DFT results

BiFeO3 (C2/m) by r2SCAN+U → formation energy relative to the convex hull 15 meV/atom, mass per unit volume 8.42 g cm⁻³, formation energy with SOC -1.431 eV/atom; vs experimental value: BiFeO3 (R3c): density 8.4 g/cm³
CsThSe<sub>2</sub>Cl (P2<sub>1</sub>/m, No. 11) by r2SCAN+rVV10 → formation energy relative to the convex hull 63 meV/atom, cohesion energy 4.86 eV/atom, mass per unit volume 4.98 g cm⁻³, formation energy with SOC -2.095 eV/atom
RbKMnCl6 (P312) by r2SCAN+U+rVV10 → formation energy relative to the convex hull 128 meV/atom, mass per unit volume 2.30 g cm⁻³
ruthenium tetroxide (C2/c, No. 15) by r2SCAN+rVV10 → formation energy relative to the convex hull 89 meV/atom, cohesion energy 4.30 eV/atom, mass per unit volume 3.82 g cm⁻³; vs experimental value: density 3.29 g/cm³ (monoclinic, 298 K)
sorensenite (Na<sub>4</sub>Be<sub>2</sub>SnSi<sub>6</sub>O<sub>18</sub>·2H<sub>2</sub>O) by r2SCAN → formation energy relative to the convex hull 0.0 meV/atom, cohesion energy 5.45 eV/atom, mass per unit volume 2.94 g cm⁻³, formation energy with SOC -2.491 eV/atom; vs experimental value: density 2.9 g/cm³ (sorensenite, single crystal, calculated from X-ray cell)
BaNpNbO<sub>6</sub> (P-31c, No. 163) by r2SCAN → formation energy relative to the convex hull 92 meV/atom, cohesion energy 6.50 eV/atom, mass per unit volume 6.18 g cm⁻³, formation energy with SOC -3.181 eV/atom
palladium selenite (C2/m, No. 12) by r2SCAN+rVV10 → formation energy relative to the convex hull 7 meV/atom, cohesion energy 3.84 eV/atom, mass per unit volume 5.34 g cm⁻³
Rb<sub>3</sub>V<sub>2</sub>Br<sub>9</sub> (P6<sub>3</sub>/mmc, No. 194) by r2SCAN+U+rVV10 → formation energy relative to the convex hull 0.0 meV/atom, mass per unit volume 4.15 g cm⁻³
Cs<sub>4</sub>CaZn<sub>3</sub>F<sub>12</sub> (R-3m, No. 166) by r2SCAN → formation energy relative to the convex hull 0.0 meV/atom, cohesion energy 4.03 eV/atom, mass per unit volume 4.84 g cm⁻³
SrFe(PO<sub>4</sub>)<sub>2</sub> (P-1, No. 2) by r2SCAN+U → formation energy relative to the convex hull 136 meV/atom, mass per unit volume 3.54 g cm⁻³
olivine-type NaGdGeO<sub>4</sub> by r2SCAN → formation energy relative to the convex hull 0.0 meV/atom, cohesion energy 5.54 eV/atom, mass per unit volume 5.28 g cm⁻³
Cs2BaU2O7 (I4/mmm) by r2SCAN+U → formation energy relative to the convex hull 0.0 meV/atom, mass per unit volume 7.13 g cm⁻³